Simulation summary

formula & space group & system & functional & remark & result & measured \\
\hline
BiHfIrO6 & P-31c & at 600 K & r²SCAN & - & lattice thermal conductivity (κl) along [100] 1.3 W/m·K; lattice thermal conductivity along the b axis 1.3 W/m·K; lattice thermal conductivity along [001] 1.4 W/m·K & - \\
AgMgF4 & P21/c & - & r²SCAN & - & elastic tensor component C46 -24.5 GPa & - \\
PbFCl-type yttrium fluorosulfide & - & - & r²SCAN & - & mean Bader atomic volume of yttrium 12.9 Å3; mean Bader atomic volume of sulfur 24.2 Å3; mean Bader atomic volume of fluorine 11.5 Å3 & - \\
LiMgPtAl & F-43m & - & r²SCAN & - & intraband plasma frequency 7.65 eV; vF,rms 10.4 ×10⁵ m/s; bulk resistivity × electron mean free path 8.94 ×10⁻¹⁶ Ω m² & - \\
Mn2NbAl & Fm-3m & - & r²SCAN & - & incompressibility 103 GPa & - \\
Eu2Zn2P3 & C2/m & (1 1 1) slab & r2SCAN+rVV10 & - & E_surf 0.92 J/m2 & - \\
Sb4O5Cl2 & P21/c & mobile holes (h⁺) & r2SCAN + spin-orbit coupling & - & thermopower at 600 K for a doping level of 1e+18 cm⁻³ 529 uV/K; thermopower at 600 K for a doping level of 1e+19 cm⁻³ 333 uV/K; thermopower at 600 K for a doping level of 1e+20 cm⁻³ 158 uV/K; thermopower at 600 K for a doping level of 1e+21 cm⁻³ 86 uV/K & - \\
TiIrRhIn & I-4m2 & (001) biaxial strain, ε∥ = +1%, ε⊥ = 0 & r²SCAN & - & min. optical phonon freq. at Γ (imag. as negative) 131.2 1/cm & - \\
WSe6AtCl6 & P-1 & - & r2SCAN+rVV10 & - & hole effective mass along a direction 19° from [110] 2.9 m₀; hole effective mass along a direction 14° from [1−10] 18 m₀ & - \\
Ba2Pt5P & I4mm & - & r²SCAN & - & calculated VBM–CBM gap 0.00 eV & - \\
BiNi3O6 & P212121 & - & r2SCAN+U+rVV10 & the magnetic order is undecided & magnetic moment per atom 0.03 μB/atom & - \\
Sc2RuGa8 & P4/mmm & - & r²SCAN & - & maximum ρλ over the transport axes 20.5 ×10⁻¹⁶ Ω m² & - \\
calcium metagermanate & R-3 & - & LDA & - & average ε∞ 3.788; n_avg (long-wavelength limit, mean over directions) 1.946; birefringence Δn (ne − no) -0.065 & - \\
copper pyrovanadate & C2/m & - & r2SCAN+U & - & distance to the convex hull 16 meV per atom; ρ 3.93 g cm⁻³ & Cu2V2O7 (β (ziesite), C2/c): density 3.86 g/cm³ (measured specific gravity, synthetic) \\
ScInO3 & P63/mmc & - & r²SCAN & - & electron effective mass m* 0.32 m₀ & - \\
Ti2InN & R3m & - & HSE & - & calculated VBM–CBM gap 0.00 eV & Ti2InN (Cr2AlC type, P63/mmc): band gap 0 eV (a metal, no gap) \\